Computed values

Ti4InPbN2 (P-6m2), same cell size and shape as Ti4InGeN2 by v2-sregTM -> density of states within about 0.2 eV of the Fermi level 0.653 states/eV per atom